[r2SCAN shifted to the HSE06 gap] KCu2TaS4 (Ama2, no. 40): photon energy hν at the 1 per micron onset of direct absorption = 3.30 eV, computed energy difference ΔE (absorption onset minus band gap) = 0.26 eV, photon energy hν at the 10 per micron onset of direct absorption = 3.54 eV, coefficient of direct absorption for 589 nm light = 0.00 per μm, ideal solar cell efficiency for a 0.5 μm thick absorber with direct absorption only = 2.3 %
[r2SCAN+U shifted to the HSE06 gap] Cs2MnF4 (I4/mmm, no. 139): photon energy hν at the 1 per micron onset of direct absorption = 6.35 eV, computed energy difference ΔE (absorption onset minus band gap) = 1.16 eV, photon energy hν at the 10 per micron onset of direct absorption = 7.85 eV, coefficient of direct absorption for 589 nm light = 0.00 per μm, ideal solar cell efficiency for a 0.5 μm thick absorber with direct absorption only = 0.0 %
[r2SCAN shifted to the HSE06 gap] Na2CuAuF8 (P-1, no. 2): photon energy hν at the 1 per micron onset of direct absorption = 3.58 eV, computed energy difference ΔE (absorption onset minus band gap) = 0.19 eV, photon energy hν at the 10 per micron onset of direct absorption = 4.97 eV, coefficient of direct absorption for 589 nm light = 0.00 per μm, ideal solar cell efficiency for a 0.5 μm thick absorber with direct absorption only = 1.0 %
[r2SCAN shifted to the HSE06 gap] LiUVO6 (P-1, no. 2): photon energy hν at the 1 per micron onset of direct absorption = 4.46 eV, computed energy difference ΔE (absorption onset minus band gap) = 0.33 eV, photon energy hν at the 10 per micron onset of direct absorption = 4.67 eV, coefficient of direct absorption for 589 nm light = 0.00 per μm, ideal solar cell efficiency for a 0.5 μm thick absorber with direct absorption only = 0.0 %
[r2SCAN+U shifted to the HSE06 gap] FeAlF6 (P-31c, no. 163): photon energy hν at the 1 per micron onset of direct absorption = 5.56 eV, computed energy difference ΔE (absorption onset minus band gap) = 0.01 eV, photon energy hν at the 10 per micron onset of direct absorption = 5.69 eV, coefficient of direct absorption for 589 nm light = 0.00 per μm, ideal solar cell efficiency for a 0.5 μm thick absorber with direct absorption only = 0.0 %
[r2SCAN shifted to the HSE06 gap] K2Os(NO)(NO2)2Cl3 (P2_1/m, no. 11): photon energy hν at the 1 per micron onset of direct absorption = 3.78 eV, computed energy difference ΔE (absorption onset minus band gap) = 0.11 eV, photon energy hν at the 10 per micron onset of direct absorption = 4.39 eV, coefficient of direct absorption for 589 nm light = 0.00 per μm, ideal solar cell efficiency for a 0.5 μm thick absorber with direct absorption only = 0.3 %
[r2SCAN+rVV10 shifted to the HSE06 gap] C6H2BrF3 (Pc, no. 7): photon energy hν at the 1 per micron onset of direct absorption = 5.29 eV, computed energy difference ΔE (absorption onset minus band gap) = 0.02 eV, photon energy hν at the 10 per micron onset of direct absorption = 5.31 eV, coefficient of direct absorption for 589 nm light = 0.00 per μm, ideal solar cell efficiency for a 0.5 μm thick absorber with direct absorption only = 0.0 %
[r2SCAN shifted to the HSE06 gap] Li4TeO5 (P-1, no. 2): photon energy hν at the 1 per micron onset of direct absorption = 5.29 eV, computed energy difference ΔE (absorption onset minus band gap) = 0.39 eV, photon energy hν at the 10 per micron onset of direct absorption = 5.65 eV, coefficient of direct absorption for 589 nm light = 0.00 per μm, ideal solar cell efficiency for a 0.5 μm thick absorber with direct absorption only = 0.0 %
[r2SCAN shifted to the HSE06 gap] Hf2(AsO4)2(SO4) (Cc): photon energy hν at the 1 per micron onset of direct absorption = 7.08 eV, computed energy difference ΔE (absorption onset minus band gap) = 0.22 eV, photon energy hν at the 10 per micron onset of direct absorption = 7.34 eV, coefficient of direct absorption for 589 nm light = 0.00 per μm, ideal solar cell efficiency for a 0.5 μm thick absorber with direct absorption only = 0.0 %
[r2SCAN+U shifted to the HSE06 gap] MnFe3Sb2(PO4)6 (P1, no. 1): photon energy hν at the 1 per micron onset of direct absorption = 3.51 eV, computed energy difference ΔE (absorption onset minus band gap) = 0.09 eV, photon energy hν at the 10 per micron onset of direct absorption = 4.33 eV, coefficient of direct absorption for 589 nm light = 0.00 per μm, ideal solar cell efficiency for a 0.5 μm thick absorber with direct absorption only = 1.0 %
[r2SCAN+rVV10 shifted to the HSE06 gap] MgIn6Cl8 (R-3, no. 148): photon energy hν at the 1 per micron onset of direct absorption = 3.12 eV, computed energy difference ΔE (absorption onset minus band gap) = 0.02 eV, photon energy hν at the 10 per micron onset of direct absorption = 3.15 eV, coefficient of direct absorption for 589 nm light = 0.00 per μm, ideal solar cell efficiency for a 0.5 μm thick absorber with direct absorption only = 3.3 %
[r2SCAN shifted to the HSE06 gap] CsGd(SeO4)2 (P-3, no. 147): photon energy hν at the 1 per micron onset of direct absorption = 6.46 eV, computed energy difference ΔE (absorption onset minus band gap) = 0.27 eV, photon energy hν at the 10 per micron onset of direct absorption = 7.04 eV, coefficient of direct absorption for 589 nm light = 0.00 per μm, ideal solar cell efficiency for a 0.5 μm thick absorber with direct absorption only = 0.0 %